ordered Ba₀.₅Ca₀.₅As [P-6m2], p-type transport / HSE06 + spin-orbit coupling / Seebeck coefficient at 900 K (doping 1e+18 per cm³) -157 μV/K / Seebeck coefficient at 900 K (doping 1e+19 per cm³) 206 μV/K / Seebeck coefficient at 900 K (doping 1e+20 per cm³) 231 μV/K / Seebeck coefficient at 900 K (doping 1e+21 per cm³) 113 μV/K
RbBa₄Sb₃O [I4/mcm], conduction-band electrons / r²SCAN + spin-orbit coupling (remark: The undoped crystal's own electrons and holes change the coefficient by 10 μV/K or more up to 10¹⁸ per cm³ at 900 K, and the second set's often at heavier doping and lower temperature too. Those values hang on the gap, and on giving electrons and holes the same relaxation time. r2SCAN usually makes a gap too narrow. HSE06 gives these bands a gap of 1.51 eV) / Seebeck coefficient at 900 K (doping 1e+18 per cm³) -635 μV/K / Seebeck coefficient at 900 K (doping 1e+19 per cm³) -557 μV/K / Seebeck coefficient at 900 K (doping 1e+20 per cm³) -359 μV/K / Seebeck coefficient at 900 K (doping 1e+21 per cm³) -152 μV/K
In3AsSe3 [Cm], holes / r²SCAN + spin-orbit coupling (remark: The undoped crystal's own electrons and holes change the coefficient by 10 μV/K or more up to 10¹⁸ per cm³ at 600 K and up to 10¹⁹ at 900 K, and the second set's often at heavier doping and lower temperature too. Those values, of which some even have their sign reversed, hang on the gap, and on giving electrons and holes the same relaxation time. r2SCAN usually makes a gap too narrow. HSE06 gives these bands a gap of 0.91 eV) / Seebeck coefficient at 900 K (doping 1e+18 per cm³) -160 μV/K / Seebeck coefficient at 900 K (doping 1e+19 per cm³) 227 μV/K / Seebeck coefficient at 900 K (doping 1e+20 per cm³) 284 μV/K / Seebeck coefficient at 900 K (doping 1e+21 per cm³) 90 μV/K
PrAgSn [P63mc], electrons / hybrid DFT (HSE06) / Seebeck coefficient at 900 K (doping 1e+18 per cm³) -27 μV/K / Seebeck coefficient at 900 K (doping 1e+19 per cm³) -27 μV/K / Seebeck coefficient at 900 K (doping 1e+20 per cm³) -32 μV/K / Seebeck coefficient at 900 K (doping 1e+21 per cm³) -45 μV/K